Simulation summary

Na₂BaPa₂O₇ (space group I4/mmm) was studied in DFT-r2SCAN, where its volume of the conventional unit cell equals 393.4 Å³ and its number of formula units Z equals 2. Within r²SCAN+U, Al₂RuVO₆ (space group R32) is found to have a cell volume (hexagonal axes) of 565.8 Å³ and a number of atoms in the cell of 60. Within DFT-r2SCAN, Rh₂VSn (space group I4/mmm) is found to have a unit cell volume of 121.8 Å³ and a number of atoms in the cell of 8. β-Zn2P2O7 (space group C2/m) was studied in SevenNet-l3i5 (machine-learned potential), where its unit cell volume (22 atoms) equals 246.4 Å³. Within DFT-PBE, iridium monosilicide (space group P2₁3) is found to have a cell volume of 108.3 Å³ and a number of atoms in the cell of 8. ZrTi₆Sn₄ (space group R3̄m) was studied in DFT-r2SCAN, where its unit cell volume (hexagonal axes, 33 atoms) equals 643.5 Å³. Ba2Ca5 (space group R-3m) was studied in DFT-r2SCAN, where its cell volume (hexagonal axes) equals 1012 Å³, its number of atoms in the cell equals 21 and its volume per atom equals 48.21 Å³. Ca₂BiF (space group P2₁/c) was studied in DFT-HSE06, where its unit-cell volume equals 424.7 Å³ and its number of atoms in the cell equals 16.